Computed values

Compound & Functional & Unit cell volume [Å³] & Number of atoms in the cell & Volume per atom [Å³] \\
\hline
wurtzite mercury selenide & Stillinger-Weber (force field) & 112.6 & 4 & 28.15 \\